Simulation summary

r2SCAN+rVV10 gives YNi₂(111) (Fd3̄m) on top of MoS₂(0001) (P6₃/mmc) a shortest distance across of 2.14 Å.